Simulation summary

Task: estimate the DFT-r2SCAN result for chalcopyrite MgSiAs2 (ε_biax = -0.8% in the (100) plane).
Answer: volume 23.2 Å³ per atom

Task: estimate the r²SCAN+rVV10 with HSE06 band edges result for F-43m cadmium sulfide (110) on P-3m1 magnesium antimonide (01-11), fit 3.
Answer: valence band offset of the film with respect to the substrate -1.42 eV and conduction band offset of the film with respect to the substrate 0.170 eV

Task: estimate the DFT-r2SCAN result for trigonal PbIr2O6 (P-31m, trigonal).
Answer: maximum local moment m_max 0.43 μB, magnetization 0.19 T, absolute spin polarisation at the Fermi level 67 % and E(lowest non-FM order) − E(FM) 5 meV per magnetic atom

Task: estimate the DFT-r2SCAN result for Y6InSi2 (Immm).
Answer: electron occupation of the 3p subshell per silicon atom 3.1 and EF-referenced center of mass of the occupied Si 3p partial DOS -2.60 eV

Q: What does DFT-HSE06 give for rhombohedral Rb2YTe3O12 (R-3m, rhombohedral)?
A: The maximum absolute local magnetic moment on O (atomic-sphere integration) is 0.10 μB.

Q: What does r²SCAN+U give for monoclinic CoMnFe(PO4)3 (Pm, monoclinic)?
A: The electron occupation of the 3p subshell per phosphorus atom is 1.0, the mean energy of the filled phosphorus 3p states measured from the valence band edge is -5.68 eV, the electron occupation of the 2p subshell per oxygen atom is 5.0 and the mean energy of the filled oxygen 2p states measured from the valence band edge is -3.52 eV.

Task: estimate the rev-vdW-DF2 result for triclinic HfZr5S2Se10 (P1, triclinic).
Answer: theoretical bandgap 0.28 eV

Task: estimate the DFT-r2SCAN result for monoclinic EuB2S4 (P21/c, monoclinic).
Answer: conduction-band effective mass at 2° from [101] 1.3 m_e, me* along [10−1] 1.5 m_e and electron effective mass me* along the b direction 2.1 m_e

Task: estimate the DFT (LDA) result for LiVPtZn (F-43m).
Answer: theoretical bandgap 0.00 eV

Q: What does DFT-r2SCAN give for orthorhombic Ba2Ni2Au (Immm, orthorhombic)?
A: The shortest Ni–Ni distance is 2.43 Å, the shortest Ni–Au distance is 2.62 Å and the shortest Ba–Ni distance is 3.16 Å.

Q: What does r²SCAN+rVV10 give for triclinic C20H14MnO10 (P-1, triclinic)?
A: The E_above_hull is 192 meV/atom, the E_coh is 5.37 eV per atom and the density is 1.86 g/cm^3.

Q: What does r²SCAN+rVV10 give for P21/c ZrO2(110) on P4/nbm BaAl2Te4(100)?
A: The ideal work of separation is 0.39 J/m², the shortest distance across the interface is 3.09 Å and the interface dipole barrier is 0.41 eV.